Calculated properties

With r²SCAN, we obtain for ScWFe (space group No. 74) an energy above hull (E_hull) of 131 meV per atom, a cohesive energy (E_coh) of 5.51 eV per atom, a N(EF) of 0.74 per eV per atom, a γ_band of 5.22 mJ/(mol K²), a crystallographic density Dx of 9.62 g/cm^3 and a ΔHf (incl. SOC) of 0.053 eV per atom. With PBEsol+DMFT, we obtain for Hf3Zr3CoBi2 (space group No. 189) ((0001) plane strained biaxially by -0.5%) a γ of 17.289 mJ/(mol K²). With r²SCAN, we obtain for ScZr2SnC (space group No. 123) an energy above hull (E_hull) of 116 meV per atom, a cohesive energy (E_coh) of 5.97 eV per atom, a N(EF) of 0.62 per eV per atom, a γ_band of 7.25 mJ/(mol K²), a crystallographic density Dx of 6.34 g/cm^3 and a ΔHf (incl. SOC) of -0.711 eV per atom. With r²SCAN, we obtain for Ho6Ni2Sn (space group Immm) (remark: 4f levels left out) an energy above hull (E_hull) of 34 meV per atom, a N(EF) of 0.80 per eV per atom, a γ_band of 17.10 mJ/(mol K²), a crystallographic density Dx of 9.14 g/cm^3 and a ΔHf (incl. SOC) of -0.445 eV per atom. With r²SCAN, we obtain for Ti8GeSi7 (space group No. 2) a S_vib(50 K) of 8 J/(mol K), a S_vib(100 K) of 61 J/(mol K), a S_vib(200 K) of 206 J/(mol K), a S_vib(298 K) of 331 J/(mol K), a S_vib(600 K) of 586 J/(mol K) and a S_vib(1000 K) of 784 J/(mol K). Calculations on MgAg2Zn (space group No. 225) with PBEsol yield a lowest q = 0 optical phonon frequency ν_opt (minus sign if imaginary) of 99.83 cm⁻¹, a mean linear thermal expansivity at 300 K of 21.73 ppm/°C, a mode-averaged Grüneisen parameter at T = 300 K of 2.437, a CP(T = 300 K) of 100.80 J/(mol K) and a S at 298.15 K of 161.48 J/(mol K). With r²SCAN, we obtain for Pu2TcIn (space group No. 123) an energy above hull (E_hull) of 77 meV per atom, a cohesive energy (E_coh) of 4.01 eV per atom, a N(EF) of 1.19 per eV per atom, a γ_band of 11.20 mJ/(mol K²), a crystallographic density Dx of 12.78 g/cm^3 and a ΔHf (incl. SOC) of -0.245 eV per atom. With PBEsol+DMFT, we obtain for TiMoGe2Si2 (space group No. 38) a γ of 6.276 mJ/(mol K²). Calculations on Y2PdPtIn4 (space group No. 38) with r²SCAN yield an energy above hull (E_hull) of 9 meV per atom, a cohesive energy (E_coh) of 4.28 eV per atom, a N(EF) of 0.38 per eV per atom, a γ_band of 7.20 mJ/(mol K²), a crystallographic density Dx of 8.86 g/cm^3 and a ΔHf (incl. SOC) of -0.821 eV per atom. Calculations on CdSnSbP (space group No. 9) with r2SCAN+rVV10 yield a S_vib(50 K) of 28.4 J/(mol K), a S_vib(100 K) of 64.8 J/(mol K), a S_vib(200 K) of 118.8 J/(mol K), a S_vib(298 K) of 155.2 J/(mol K), a S_vib(600 K) of 222.8 J/(mol K) and a S_vib(1000 K) of 273.2 J/(mol K). Calculations on Hf2Pd9Zn (space group No. 123) with r²SCAN yield an energy above hull (E_hull) of 5 meV per atom, a cohesive energy (E_coh) of 4.98 eV per atom, a N(EF) of 0.48 per eV per atom, a γ_band of 13.6 mJ/(mol K²), a crystallographic density Dx of 12.39 g/cm^3 and a ΔHf (incl. SOC) of -0.719 eV per atom. Calculations on A15 Nb3Sn with PBEsol+DMFT yield a γ of 21.780 mJ/(mol K²). Experimentally, Nb3Sn (Pm-3n) has a Sommerfeld coefficient of 54 mJ/(mol K²) (0 K, sintered powder, in 52 kG field). With PET-OMAD-S (machine-learned potential), we obtain for Al3GaPAs3 (space group No. 160) a S at 298.15 K of 221.92 J/(mol K). With r2SCAN+U, we obtain for KV(HPO3)2 (space group No. 36) a S_vib(50 K) of 18 J/(mol K), a S_vib(100 K) of 59 J/(mol K), a S_vib(200 K) of 139 J/(mol K), a S_vib(298 K) of 204 J/(mol K), a S_vib(600 K) of 353 J/(mol K) and a S_vib(1000 K) of 485 J/(mol K). Calculations on La2CuAl3 (space group No. 69) with r²SCAN yield an energy above hull (E_hull) of 72 meV per atom, a cohesive energy (E_coh) of 4.16 eV per atom, a N(EF) of 0.82 per eV per atom, a γ_band of 11.64 mJ/(mol K²) and a crystallographic density Dx of 4.83 g/cm^3. Calculations on Ti5P3 (space group No. 193) with PBEsol+DMFT at 600 K with a fixed double counting yield a smaller of the magnetic-ion shares of the valence and conduction band edge states in DMFT, taken as 0 when no gap exists or a wide band sets it of 0.00 % and an electronic heat capacity coefficient by DMFT of 24.64 mJ/(mol K²). With PBEsol+DMFT, we obtain for the (100) surface of MgRh2Zn2 (space group P4/mbm) (3.4 Å film) a γ of 4.795 mJ/(mol K²). Calculations on CdCrSnS4 (space group Imma) with r²SCAN yield an energy above hull (E_hull) of 67 meV per atom, a cohesive energy (E_coh) of 3.54 eV per atom, a N(EF) of 0.25 per eV per atom, a γ_band of 4.13 mJ/(mol K²), a crystallographic density Dx of 4.53 g/cm^3 and a ΔHf (incl. SOC) of -0.728 eV per atom. Calculations on Sr4Pd3Au (space group No. 25) with r²SCAN yield an energy above hull (E_hull) of 0.0 meV per atom, a cohesive energy (E_coh) of 3.53 eV per atom, a N(EF) of 0.36 per eV per atom, a γ_band of 6.72 mJ/(mol K²), a crystallographic density Dx of 6.48 g/cm^3 and a ΔHf (incl. SOC) of -0.667 eV per atom. With PBEsol+DMFT, we obtain for VMn2Ge (space group No. 123) (constrained to the VMn2Si lattice) a γ of 15.504 mJ/(mol K²). Calculations on a (001) film of ScTiSi (about 7 Å thick (on the ordered crystal's own axes), with Zr for the outermost Sc) with PBEsol+DMFT yield a γ of 6.984 mJ/(mol K²). With PBEsol+DMFT, we obtain for Au2Nb3 (space group No. 139) (under 3 GPa) a γ of 14.635 mJ/(mol K²). Calculations on Sr3NiGa3 (space group No. 12) with r²SCAN yield an energy above hull (E_hull) of 72 meV per atom, a cohesive energy (E_coh) of 3.05 eV per atom, a N(EF) of 0.61 per eV per atom, a γ_band of 10.15 mJ/(mol K²) and a crystallographic density Dx of 4.71 g/cm^3. With r²SCAN, we obtain for Ag5Zn6Al (space group C2/m) an energy above hull (E_hull) of 42 meV per atom, a cohesive energy (E_coh) of 2.24 eV per atom, a N(EF) of 0.25 per eV per atom, a γ_band of 7.1 mJ/(mol K²) and a crystallographic density Dx of 8.54 g/cm^3. With r²SCAN, we obtain for Ba2MgSn3 (space group No. 8) an energy above hull (E_hull) of 58 meV per atom, a cohesive energy (E_coh) of 3.23 eV per atom, a N(EF) of 0.10 per eV per atom, a γ_band of 1.38 mJ/(mol K²), a crystallographic density Dx of 5.12 g/cm^3 and a ΔHf (incl. SOC) of -0.641 eV per atom. With r²SCAN, we obtain for Zr5Al2Sn (space group No. 140) an energy above hull (E_hull) of 50 meV per atom, a cohesive energy (E_coh) of 5.33 eV per atom, a N(EF) of 0.72 per eV per atom, a γ_band of 13.68 mJ/(mol K²), a crystallographic density Dx of 6.08 g/cm^3 and a ΔHf (incl. SOC) of -0.473 eV per atom. Calculations on Ba3BPS7 (space group No. 62) with r2SCAN+rVV10 yield an isochoric molar heat capacity at 50 K of 94 J/(mol K), an isochoric molar heat capacity at 100 K of 167 J/(mol K), an isochoric molar heat capacity at 200 K of 229 J/(mol K), an isochoric molar heat capacity at 298 K of 258 J/(mol K), an isochoric molar heat capacity at 600 K of 286 J/(mol K) and an isochoric molar heat capacity at 1000 K of 294 J/(mol K). Calculations on YIn4 (space group No. 74) with r²SCAN yield an energy above hull (E_hull) of 59 meV per atom, a cohesive energy (E_coh) of 3.11 eV per atom, a N(EF) of 0.34 per eV per atom, a γ_band of 4.05 mJ/(mol K²) and a crystallographic density Dx of 7.27 g/cm^3. Calculations on Y3AlC (space group Pm-3m) with PET-OMAD-S (machine-learned potential) yield a mean linear thermal expansivity at 300 K of 9.994 ppm/°C, a mode-averaged Grüneisen parameter at T = 300 K of 1.408, a CP(T = 300 K) of 114.70 J/(mol K) and a S at 298.15 K of 159.30 J/(mol K). Calculations on Hf5Mn7 (space group No. 164) with r²SCAN yield an energy above hull (E_hull) of 52 meV per atom, a cohesive energy (E_coh) of 4.65 eV per atom, a N(EF) of 0.88 per eV per atom, a γ_band of 24.8 mJ/(mol K²), a crystallographic density Dx of 10.51 g/cm^3 and a ΔHf (incl. SOC) of -0.119 eV per atom. Calculations on Ca5YZn6 (space group No. 65) with r²SCAN yield an energy above hull (E_hull) of 22 meV per atom, a cohesive energy (E_coh) of 2.21 eV per atom, a N(EF) of 0.61 per eV per atom, a γ_band of 17.3 mJ/(mol K²) and a crystallographic density Dx of 3.93 g/cm^3. With r²SCAN, we obtain for MnZr2N3 (space group No. 71) an energy above hull (E_hull) of 70 meV per atom, a cohesive energy (E_coh) of 6.28 eV per atom, a N(EF) of 0.28 per eV per atom, a γ_band of 3.90 mJ/(mol K²) and a crystallographic density Dx of 6.98 g/cm^3.